When MoBe2C2 in P63/mmc is calculated with DFT-PBE, the volume of the conventional unit cell (10 atoms) is 81.20 Å³.
When AsB4PSb2 in R3m is calculated with hybrid DFT (HSE06), the volume of the conventional unit cell (hexagonal axes) is 364.4 Å³ and the number of formula units Z is 3.
When CdNaSb in P6_3mc is calculated with r2SCAN+rVV10, the volume of the conventional unit cell (Z = 2) is 153.7 Å³.
We ran PET-OMAD-S (machine-learned potential) on Mg4SbZn in R-3m and found that its volume of the conventional unit cell (hexagonal axes) is 427.4 Å³ and its number of formula units Z is 3.
We ran HSE06+D3 on Cu3Se3Y in Pnma and found that its volume of the conventional unit cell (Z = 4) is 520.5 Å³.
When GeO2 in P2/m is calculated with r2SCAN+rVV10, the volume of the conventional unit cell (18 atoms) is 189.7 Å³.
We ran rVV10 on SeSi in C2/m and found that its volume of the conventional unit cell is 211.2 Å³, its number of atoms in the cell is 8 and its volume per atom is 26.40 Å³.
When AlO6ScY2 in P-6m2 is calculated with r2SCAN+D3(BJ), the volume of the conventional unit cell is 125.5 Å³, the number of atoms in the cell is 10 and the volume per atom is 12.55 Å³.
When MgBr2 in P42/mnm is calculated with PBEsol+D3(BJ)-ATM, the volume of the conventional unit cell is 152.4 Å³, the number of formula units Z is 2 and the volume per atom is 25.39 Å³.
When MgPb4Se2Te3 in I4mm is calculated with GFN1-xTB (tight binding), the volume of the conventional unit cell (Z = 2) is 541.8 Å³.
When MgNaSb in P4/nmm is calculated with r2SCAN+rVV10, the volume of the conventional unit cell is 162.4 Å³, the number of atoms in the cell is 6 and the volume per atom is 27.06 Å³.
When ordered Ta0.5Nb0.5W in P4/mmm is calculated with DFT-PBEsol, the volume of the conventional unit cell is 65.93 Å³ and the number of atoms in the cell is 4.
When Cu2Mg5Nd in Cmcm is calculated with DFT (r2SCAN), the volume of the conventional unit cell (32 atoms) is 677.8 Å³ and the volume per atom is 21.18 Å³.
We ran MACE-MPA-0 (machine-learned potential) on Cl3CuLi2 in I4/mmm and found that its volume of the conventional unit cell is 205.6 Å³ and its number of formula units Z is 2.
When Ti4BC in Imma is calculated with DFT (r2SCAN), the volume of the conventional unit cell is 335.6 Å³ and the number of atoms in the cell is 24.
We ran DFT (r2SCAN) on Ba3N4U in Fmm2 and found that its volume of the conventional unit cell is 666.9 Å³ and its number of formula units Z is 4.
We ran PET-OMat-S (machine-learned potential) on Al2As2BInSb2 in P2 and found that its volume of the conventional unit cell is 201.6 Å³ and its number of atoms in the cell is 8.
We ran r2SCAN+rVV10 on AcBr6PbTl in P4_2nm and found that its volume of the conventional unit cell is 737.6 Å³ and its number of atoms in the cell is 18.
When K2AuAs in Cmcm is calculated with DFT (r2SCAN), the volume of the conventional unit cell is 471.7 Å³ and the number of formula units Z is 4.
We ran Stillinger-Weber (force field) on Cd5S4Te in R3m and found that its volume of the conventional unit cell (hexagonal axes) is 793.9 Å³ and its number of formula units Z is 3.
We ran DFT (r2SCAN) on CoNi6Sb in P4/mmm and found that its volume of the conventional unit cell is 93.17 Å³ and its number of formula units Z is 1.
We ran MACE-MPA-0+D3(BJ) (machine-learned potential) on Sr2Bi2O2S3 in C2/m and found that its volume of the conventional unit cell (Z = 2) is 401.4 Å³.
When AlGaLi2O4 in P2/m is calculated with DFT-PBE, the volume of the conventional unit cell is 69.84 Å³ and the number of formula units Z is 1.
When CaLiPb2 in F-43m is calculated with PW91, the volume of the conventional unit cell (16 atoms) is 463.9 Å³ and the volume per atom is 28.99 Å³.
We ran HISS+SOC on H6Hf2Te3Zr in Cm and found that its volume of the conventional unit cell (Z = 2) is 330.1 Å³.
We ran LAK on ordered In0.75Ga0.25N in I-42m and found that its volume of the conventional unit cell (16 atoms) is 239.8 Å³.
We ran DFT (LDA) on PtTi2W in P4/mmm and found that its volume of the conventional unit cell is 59.29 Å³ and its number of formula units Z is 1.
We ran WC on Al2Ga2NP3 in P3m1 and found that its volume of the conventional unit cell is 143.7 Å³, its number of formula units Z is 1 and its volume per atom is 17.97 Å³.
We ran AM05 on Al2Ge2La in P-3m1 and found that its volume of the conventional unit cell is 109.9 Å³ and its number of atoms in the cell is 5.
When O2Ti(B) in C2/m is calculated with SevenNet-l3i5 (machine-learned potential), the volume of the conventional unit cell is 293.5 Å³, the number of formula units Z is 8 and the volume per atom is 12.23 Å³.
When Ti3MnPt12 in Im-3m is calculated with DFT-PBEsol, the volume of the conventional unit cell is 472.0 Å³ and the number of atoms in the cell is 32.
When CaBiO2Cl in Amm2 is calculated with r2SCAN+rVV10, the volume of the conventional unit cell is 194.6 Å³ and the number of formula units Z is 2.